Simulation summary

1. Ba11Bi9O30 (space group P-1): r²SCAN cell volume (50 atoms) 838.0 Å³, volume per atom 16.76 Å³